First-principles data

* ZnNiF$_6$ (space group No. 149): r2SCAN+rVV10 mass density 3.93 g/cm^3, ΔE vs. competing phases 58 meV per atom, atomization energy per atom 3.52 eV/atom
* RuPtAl2 (space group Fm-3m): r2SCAN meta-GGA mass density 10.73 g/cm^3, ΔE vs. competing phases 36 meV per atom, atomization energy per atom 5.76 eV/atom, DOS at E$_F$ 0.26 per eV per atom
* BaNiSn$_2$Bi (space group No. 107): r2SCAN meta-GGA mass density 7.93 g/cm^3, atomization energy per atom 3.56 eV/atom, DOS at E$_F$ 0.229 per eV per atom
* Os4Pd2P3 (space group I4/mmm): r2SCAN meta-GGA mass density 13.43 g/cm^3, ΔE vs. competing phases 228 meV per atom, atomization energy per atom 5.81 eV/atom, DOS at E$_F$ 0.63 per eV per atom
* CaIr2B2 (space group Fddd): r2SCAN meta-GGA mass density 10.12 g/cm^3, ΔE vs. competing phases -107 meV per atom, atomization energy per atom 6.52 eV/atom, DOS at E$_F$ 0.14 per eV per atom
* Y$_3$Au$_3$Sb$_4$ (space group No. 220): DFT (PBE) mass density 9.07 g/cm^3, atomization energy per atom 4.08 eV/atom; vs measured: density = 9.35 g/cm³ (directly measured density)
* MgIrSb (space group F-43m): r2SCAN meta-GGA mass density 9.35 g/cm^3, ΔE vs. competing phases -13 meV per atom, atomization energy per atom 4.24 eV/atom, DOS at E$_F$ 0.57 per eV per atom
* PtB$_2$ (platinum diboride) (space group No. 166): r2SCAN meta-GGA mass density 11.39 g/cm^3, ΔE vs. competing phases 459 meV per atom, atomization energy per atom 5.70 eV/atom, DOS at E$_F$ 0.37 per eV per atom
* CoAlO$_3$ (space group No. 161), treated as non-magnetic: r2SCAN+U mass density 5.23 g/cm^3
* Mn$_2$Nb(CN)$_8$ (space group No. 89): r2SCAN meta-GGA mass density 1.66 g/cm^3, ΔE vs. competing phases 432 meV per atom, atomization energy per atom 5.75 eV/atom
* KHgCd (space group No. 46): r2SCAN meta-GGA mass density 6.26 g/cm^3, atomization energy per atom 0.99 eV/atom, DOS at E$_F$ 0.57 per eV per atom
* Li$_2$IrH$_2$ (space group No. 139): r2SCAN meta-GGA mass density 7.72 g/cm^3, atomization energy per atom 3.34 eV/atom, DOS at E$_F$ 0.204 per eV per atom